Calculated properties

CaRh<sub>2</sub>In<sub>2</sub> [No. 127], (100) surface, terminated by half a plane of Ca over RhIn
functional: r2SCAN
out-of-plane displacement of outer calcium atoms (positive away from the slab centre): -0.18 Å

α-Ca<sub>3</sub>N<sub>2</sub>, (111) surface, terminated by 3 Ca over 3 Ca and 3 Ca
functional: r2SCAN
out-of-plane displacement of outer calcium atoms (positive away from the slab centre): -0.06 Å

MoP [No. 187], (0001) surface, terminated by half a plane of P over Mo
functional: r2SCAN
out-of-plane displacement of outer phosphorus atoms (positive away from the slab centre): -0.10 Å

Bi<sub>3</sub>SbS<sub>6</sub> [No. 11], (10-2) surface, terminated by S over SbS
functional: r2SCAN+rVV10
out-of-plane displacement of outer sulfur atoms (positive away from the slab centre): 0.10 Å

NiAs-type ScTe [No. 194], (10-11) surface, terminated by half a plane of Sc over Te
functional: r2SCAN+rVV10
out-of-plane displacement of outer scandium atoms (positive away from the slab centre): -0.56 Å

Y<sub>5</sub>Sn<sub>3</sub> [No. 193], (0001) surface, terminated by half a plane of Y over Y<sub>3</sub>Sn<sub>3</sub>
functional: r2SCAN
out-of-plane displacement of outer yttrium atoms (positive away from the slab centre): -0.11 Å

Sc<sub>3</sub>ZnN [No. 221], (111) surface, terminated by half a plane of N over Sc<sub>3</sub>Zn
functional: r2SCAN
out-of-plane displacement of outer nitrogen atoms (positive away from the slab centre): -0.36 Å

YNb<sub>6</sub>Sn<sub>6</sub> [No. 191], (10-11) surface, terminated by 2 Sn over 3 Nb
functional: r2SCAN
out-of-plane displacement of outer tin atoms (positive away from the slab centre): 0.00 Å